Calculated properties

barium copper bromide BaCuBr3 in P21/c | r2SCAN+rVV10 | mean Bader charge (Ba) 1.57 e | mean Bader charge (Cu) 0.45 e | mean Bader charge (Br) -0.67 e
titanium manganese arsenide TiMnAs2 in P-3m1 | r2SCAN meta-GGA | colour CIELAB (L*) 75 | colour CIELAB (a*) -1 | colour CIELAB (b*) 5 | colour CIELAB (C*) 5